Computed values

We ran r²SCAN on Ni$_{14}$PtZn [Amm2, #38] and found that its Pt spin moment magnitude (with SOC) is 0.23 μ_B and its total spin moment (SOC included) is 10.01 μB per formula unit.

When rhombohedral Sb$_{2}$TeSe$_{2}$(0001) grown on hexagonal CdS(0001)A is calculated with r²SCAN+rVV10, the work of interfacial separation is 0.37 J/m2 and the shortest nearest-neighbor distance across the interface is 3.20 Å.

When Sr$_{6}$CaSn(BO$_{3}$)$_{6}$ [R$\bar{3}$, #148] is calculated with harmonic phonons in HSE06 (as a correction to r²SCAN's), the HSE06 rms displacement of Sr along one axis at 298 K is 0.094 Å and the Sr phonon band center from HSE06 is 129 1/cm.

When Y$_{6}$SnBi$_{2}$Te$_{3}$ [C2/m, #12] is calculated with r²SCAN+rVV10 (remark: metallic, and in good metals electrons carry most of the heat), the Pugh's ratio B/G is 1.66, the longitudinal sound velocity v$_{L}$ is 4.09 km/s, the speed of sound (transverse waves) is 2.36 km/s, the average elastic wave velocity v$_{m}$ is 2.62 km/s, the T$_{Debye}$ is 251 K and the glass limit of κ$_{lat}$ is 0.51 W/m-K.

When CuZnHgBSe$_{4}$ [I$\bar{4}$, #82] is calculated with LC-ωPBE, the theoretical bandgap energy is 5.84 eV.

When a (10$\bar{1}$0)-oriented surface of Ag$_{3}$F$_{4}$ [P6$_{3}$/m, #176] (top layer Ag, then F) is calculated with r²SCAN, the E$_{vac}$ − E$_{F}$ is 5.59 eV.

We ran GGA-PBEsol on Pt2InF8 [C2/m] (+2% biaxial strain in the (010) plane) and found that its DOS within ~0.4 eV of E$_{F}$ is 0.253 states/eV per atom.

We ran MACE-MPA-0 (machine-learned potential) on ZrPtCuAl [F$\bar{4}$3m, #216] and found that its lowest zone-centre optic mode frequency (negative when imaginary) is 92.36 1/cm.

When C$_{13}$H$_{15}$BrO$_{3}$ [P2$_{1}$, #4] is calculated with r²SCAN+rVV10, the principal component of the electric field gradient at the bromine site is 74.2 ×10²¹ V/m², the η of the EFG at Br is 0.09, the unsigned quadrupole coupling constant (QCC) of Br is 554 MHz and the maximum bromine nuclear quadrupole resonance (NQR) frequency is 277 MHz.

We ran r²SCAN on CuY2B4O10 [P21/c, no. 14] (at a temperature of 300 K) and found that its median mean free path of heat-carrying phonons is 54 nm, its median group speed of heat-conducting phonon modes is 4.2 km/s and its thermal-conductivity-weighted median phonon lifetime is 14 ps.

We ran r²SCAN+U on In3NpCl7 [Cm] and found that its volume is 31.3 Å³/atom.

When TaWSe4 [Pm] is calculated with HSE, the theoretical bandgap energy is 0.42 eV.

When VCo2Pt2 [Cmcm] is calculated with r²SCAN, the V 3d projected DOS at the Fermi level (states/eV per V atom) is 1.06, the Co 3d projected DOS at the Fermi level (states/eV per Co atom) is 0.62 and the Pt 5d projected DOS at the Fermi level (states/eV per Pt atom) is 0.24.

We ran r²SCAN+rVV10 shifted to the HSE06 gap on Ag2HgGeSe2S2 [Fmm2] and found that its theoretical offset of the absorption onset above the band gap is 0.04 eV, its direct absorption edge (α = 10 μm⁻¹) is 2.12 eV, its direct-transition absorption coefficient α(589 nm) is 9.8 per μm and its ideal PCE at 0.5 μm absorber thickness (direct transitions only) is 25.4 %.

We ran HSE06 with spin–orbit coupling on mobile holes (h⁺) in SiNF [Pmn2$_{1}$, #31] and found that its thermoelectric power at 600 K and a carrier density of 1e+18 cm⁻³ is 693 uV/K, its thermoelectric power at 600 K and a carrier density of 1e+19 cm⁻³ is 495 uV/K, its thermoelectric power at 600 K and a carrier density of 1e+20 cm⁻³ is 300 uV/K and its thermoelectric power at 600 K and a carrier density of 1e+21 cm⁻³ is 131 uV/K.

We ran r²SCAN on Tb$_{2}$Pd$_{2}$In [P4/mbm, #127] and found that its total e–ph coupling constant is 0.40, its proportion of the total e-ph coupling strength λ carried by the three lowest-lying branches is 21 %, its superconducting transition temperature neglecting 4f magnetic moments is 0.18 K, its anisotropic superconducting T$_{c}$ neglecting 4f magnetic moments is 0.27 K, its superconducting transition temperature from the McMillan equation without 4f moments is 0.21 K and its Allen-Dynes superconducting critical temperature in the absence of 4f moments is 0.21 K.